Simulation summary

Q: What does PBE give for MoReTe4 (space group P-3m1) (remark: another spin order may be lower)?
A: The total spin moment is 0.71 μB per formula unit.

Q: What does r²SCAN give for Rb2RhH5 (space group Fmm2)?
A: The total spin moment is 0.00 μB per formula unit.

Q: What does HSEsol give for K8Ag8Bi7AlCl40 (space group P-1)?
A: The total spin moment is 0.00 μB per formula unit.

Q: What does r²SCAN give for TiNi3H (space group Pm-3m)?
A: The total spin moment is 0.94 μB per formula unit.

Task: estimate the PBEsol result for VAsTe (space group Immm) (remark: other calculations of this phase find no net moment).
Answer: total spin moment 0.70 μB per formula unit

Task: estimate the r²SCAN result for Mn2As2O7 (space group P-31m).
Answer: total spin moment 0.00 μB per formula unit

Q: What does r2SCAN+rVV10 give for BTe (space group P6_3/mmc)?
A: The total spin moment is 0.00 μB per formula unit.

Task: estimate the r²SCAN result for PdAsSe (space group P2_13).
Answer: total spin moment 0.00 μB per formula unit

Task: estimate the SCAN result for Fe3NiN (space group Pm-3m).
Answer: total spin moment 8.64 μB per formula unit

Q: What does r2SCAN+U give for NiSnSi2O7 (space group C2)?
A: The total spin moment is 0.00 μB per formula unit.

Q: What does r²SCAN give for CsCuSe (space group Cmcm)?
A: The total spin moment is 0.00 μB per formula unit.

Q: What does r²SCAN give for trirutile LiTaWO6?
A: The total spin moment is 0.00 μB per formula unit.

Task: estimate the r2SCAN+rVV10 result for KSbH2 (space group C2).
Answer: total spin moment 0.00 μB per formula unit

Task: estimate the r²SCAN result for KNaW4O12 (space group P4/mmm).
Answer: total spin moment 0.00 μB per formula unit

Task: estimate the HSE06 result for Hg2Ga4GeSiP8 (space group P-42m).
Answer: total spin moment 0.00 μB per formula unit

Task: estimate the WC result for CaMn2NP (space group Cmcm) (remark: other calculations of this phase find no net moment).
Answer: total spin moment 2.05 μB per formula unit

Q: What does LDA give for CrGa (space group Fd-3m)?
A: The total spin moment is 0.00 μB per formula unit.

Task: estimate the v2-sregTM result for U2Ni3Al (space group P63/mmc) (remark: another spin order may be lower).
Answer: total spin moment 3.03 μB per formula unit

Q: What does PBEsol give for CaNiAs (space group P6_3/mmc)?
A: The total spin moment is 0.00 μB per formula unit.

Q: What does optB88-vdW give for Sc2VFeO6 (space group P2_1/c) (remark: another spin order may be lower)?
A: The total spin moment is 2.62 μB per formula unit.

Q: What does PBEsol give for BaSi4 (space group I4/mmm)?
A: The total spin moment is 0.00 μB per formula unit.

Q: What does r2SCAN+rVV10 give for Li2TlBi (space group R-3m)?
A: The total spin moment is 0.00 μB per formula unit.

Q: What does HSE06+D3 give for Na2CdSnS4 (space group I-4)?
A: The total spin moment is 0.00 μB per formula unit.

Q: What does r²SCAN give for PaPuS3 (space group Pnma)?
A: The total spin moment is 6.92 μB per formula unit.

Q: What does MS-PBEl give for CrPt5 (space group Cm) (remark: another spin order may be lower)?
A: The total spin moment is 2.76 μB per formula unit.

Task: estimate the r²SCAN result for Ba2ZrTaO6 (space group Fm-3m).
Answer: total spin moment 0.00 μB per formula unit

Q: What does r²SCAN give for Li2YCu2Si2 (space group R-3m)?
A: The total spin moment is 0.00 μB per formula unit.

Q: What does r2SCAN+U+rVV10 give for CuC2H3PO3·H2O (space group P2_1/c) (remark: the magnetic order is undecided)?
A: The total spin moment is 0.00 μB per formula unit.

Q: What does r2SCAN+rVV10 give for LiBaUTe3 (space group Cmcm)?
A: The total spin moment is 3.0 μB per formula unit.

Task: estimate the r²SCAN result for pyrochlore Mn2Sb2O7.
Answer: total spin moment 0.00 μB per formula unit

Task: estimate the r²SCAN result for SrIrO3 (space group Cmmm).
Answer: total spin moment 0.06 μB per formula unit

Q: What does HSE06 give for PdCo2Pt5Ni2 (space group P2/m) (remark: another spin order may be lower)?
A: The total spin moment is 9.25 μB per formula unit.